Mg2GaSbN4 [Pmn21], Li on Mg's site, in equilibrium with the phases into which the crystal would decompose by r2SCAN with HSE06 band edges (remark: further charges may be stable) → formation energy at the VBM for charge state +1 2.56 eV, formation energy at the VBM for charge state 0 2.32 eV, formation energy at the VBM for charge state -1 3.31 eV
ordered CdTe$_{0.75}$S$_{0.25}$ [Pmm2], interstitial Te, in the growth environment that most promotes this defect by r2SCAN+rVV10 with HSE06 band edges → formation energy at the VBM for charge state +3 2.05 eV, formation energy at the VBM for charge state +2 1.49 eV, formation energy at the VBM for charge state +1 1.36 eV
HfS$_{2}$ [R$\bar{3}$m], interstitial S, in the growth environment that most promotes this defect by r2SCAN+rVV10 with HSE06 band edges (remark: further charges may be stable) → formation energy at the VBM for charge state 0 1.40 eV, formation energy at the VBM for charge state -2 5.01 eV
AlMg$_{2}$AgTe$_{4}$ [I$\bar{4}$2m], missing Al atom, in the growth environment that most promotes this defect by r2SCAN+rVV10 with HSE06 band edges → formation energy at the VBM for charge state +3 1.84 eV, formation energy at the VBM for charge state +2 1.84 eV, formation energy at the VBM for charge state 0 2.32 eV, formation energy at the VBM for charge state -1 3.38 eV, formation energy at the VBM for charge state -2 4.62 eV, formation energy at the VBM for charge state -3 6.56 eV
HfAs$_{8}$O$_{18}$ [C2/c], S dopant on an O site, 8f position, fractional coordinates 0.2, 0.44, 0.56, synthesis conditions most favouring the defect by r2SCAN with HSE06 band edges (remark: further charges may be stable) → formation energy at the VBM for charge state +2 1.28 eV, formation energy at the VBM for charge state +1 2.27 eV, formation energy at the VBM for charge state 0 3.38 eV
Al$_{2}$La$_{4}$O$_{9}$ [P2$_{1}$/c], missing La atom, at (0.17, 0.63, 0.57), Wyckoff 4e, for the growth condition that minimizes the defect's E$_{f}$ by r2SCAN with HSE06 band edges (remark: further charges may be stable) → formation energy at the VBM for charge state +2 2.73 eV, formation energy at the VBM for charge state +1 3.93 eV, formation energy at the VBM for charge state 0 5.24 eV, formation energy at the VBM for charge state -1 7.06 eV, formation energy at the VBM for charge state -2 9.04 eV
In$_{2}$CaS$_{4}$ [Cccm], missing In atom, in the growth environment that most promotes this defect by r2SCAN with HSE06 band edges → formation energy at the VBM for charge state -3 6.90 eV
Mg2CdZnS4 [I-42m], Li on Mg's site, in the growth that favours it most by r2SCAN with HSE06 band edges → formation energy at the VBM for charge state +1 0.67 eV, formation energy at the VBM for charge state 0 1.12 eV, formation energy at the VBM for charge state -1 1.99 eV
Au$_{2}$ZnF$_{8}$ [P2$_{1}$/c], In dopant on a Zn site, in the growth environment that most promotes this defect by r2SCAN with HSE06 band edges (remark: further charges may be stable) → formation energy at the VBM for charge state +1 -1.55 eV, formation energy at the VBM for charge state 0 0.91 eV, formation energy at the VBM for charge state -1 4.92 eV
ordered CdTe$_{0.875}$Se$_{0.125}$ [F$\bar{4}$3m], Sm dopant on a Cd site, at (0.62, 0.62, 0.62), Wyckoff 16e, for the growth condition that minimizes the defect's E$_{f}$ by r2SCAN+rVV10 with HSE06 band edges → formation energy at the VBM for charge state +1 0.57 eV, formation energy at the VBM for charge state 0 1.95 eV
ScVO4 [Cmcm], Sc vacancy, in the growth that favours it most by r2SCAN with HSE06 band edges (remark: further charges may be stable) → formation energy at the VBM for charge state +2 4.36 eV, formation energy at the VBM for charge state +1 5.30 eV, formation energy at the VBM for charge state 0 6.54 eV, formation energy at the VBM for charge state -1 7.74 eV, formation energy at the VBM for charge state -2 9.30 eV, formation energy at the VBM for charge state -3 10.96 eV
4H-SiC [P63mc], C vacancy, site 2a at 0 0 0.19, in the growth that favours it most by r2SCAN with HSE06 band edges → formation energy at the VBM for charge state +2 0.74 eV, formation energy at the VBM for charge state +1 2.42 eV, formation energy at the VBM for charge state 0 4.35 eV, formation energy at the VBM for charge state -1 7.14 eV, formation energy at the VBM for charge state -2 9.95 eV
CdCu$_{2}$GeSeS$_{3}$ [Cm], In dopant on a Cd site, in the growth environment that most promotes this defect by r2SCAN with HSE06 band edges → formation energy at the VBM for charge state +1 -0.32 eV, formation energy at the VBM for charge state 0 1.07 eV, formation energy at the VBM for charge state -1 2.95 eV
ScSr$_{3}$P$_{3}$ [P2$_{1}$/c], missing P atom, at (0.38, 0.08, 0.66), Wyckoff 4e, for the growth condition that minimizes the defect's E$_{f}$ by r2SCAN+rVV10 with HSE06 band edges → formation energy at the VBM for charge state +3 -1.65 eV, formation energy at the VBM for charge state +2 -1.56 eV, formation energy at the VBM for charge state +1 -0.44 eV, formation energy at the VBM for charge state 0 1.80 eV
ternary skutterudite Ge$_{3}$Ir$_{2}$S$_{3}$, Br dopant on a S site, 18f position, fractional coordinates 0.03, 0.19, 0.83, synthesis conditions most favouring the defect by r2SCAN with HSE06 band edges → formation energy at the VBM for charge state +1 1.17 eV, formation energy at the VBM for charge state 0 2.45 eV, formation energy at the VBM for charge state -1 3.37 eV
Hf2ON2 [P1], C on O's site, site 1a at 0.22 0.74 0.21, in the growth that favours it most by r2SCAN with HSE06 band edges (remark: further charges may be stable) → formation energy at the VBM for charge state -2 6.63 eV
zinc-blende InP [F$\bar{4}$3m], Fe dopant on an In site, in the growth environment that most promotes this defect by r2SCAN+rVV10 with HSE06 band edges → formation energy at the VBM for charge state +1 2.27 eV, formation energy at the VBM for charge state 0 1.63 eV, formation energy at the VBM for charge state -1 2.55 eV, formation energy at the VBM for charge state -2 4.38 eV
BaGe$_{4}$O$_{9}$ [P321], As dopant on a Ge site, at (0.15, 0.66, 0.59), Wyckoff 6g, synthesis conditions most conducive to this defect by r2SCAN with HSE06 band edges (remark: The perfect crystal gains by a distortion that a defect or a carrier set off in another calculation, so it is probably unstable at 0 K, and these numbers are for the undistorted form) → formation energy at the VBM for charge state +1 -2.73 eV, formation energy at the VBM for charge state -1 4.67 eV
half-Heusler PtTbSb, missing Pt atom, in the growth environment that most promotes this defect by r2SCAN with HSE06 band edges → formation energy at the VBM for charge state 0 0.45 eV
C$_{6}$H$_{3}$Cl$_{2}$OTl [P2$_{1}$/c], missing Tl atom, reservoirs: phases into which the host would decompose by r2SCAN+rVV10 with HSE06 band edges (remark: further charges may be stable) → formation energy at the VBM for charge state 0 0.04 eV, formation energy at the VBM for charge state -1 1.23 eV
ordered In$_{0.5}$Ga$_{0.5}$N [I$\bar{4}$2d], Ce dopant on an In site, reservoirs: phases into which the host would decompose by r2SCAN with HSE06 band edges (remark: further charges may be stable) → formation energy at the VBM for charge state +1 -0.37 eV, formation energy at the VBM for charge state 0 0.92 eV
ScY$_{5}$N$_{6}$ [C2/m], interstitial Sc, in the growth environment that most promotes this defect by r2SCAN with HSE06 band edges (remark: further charges may be stable) → formation energy at the VBM for charge state +1 2.62 eV, formation energy at the VBM for charge state 0 3.68 eV
chalcostibite CuSbS$_{2}$, N dopant on a S site, 4c site (0.12, 0.25, 0.32), most favorable growth conditions for this defect by r2SCAN+rVV10 with HSE06 band edges (remark: further charges may be stable) → formation energy at the VBM for charge state +1 3.06 eV, formation energy at the VBM for charge state -1 2.97 eV
In$_{2}$S$_{3}$ [R$\bar{3}$c], F dopant on a S site, in the growth environment that most promotes this defect by r2SCAN with HSE06 band edges → formation energy at the VBM for charge state +1 -1.07 eV, formation energy at the VBM for charge state 0 0.32 eV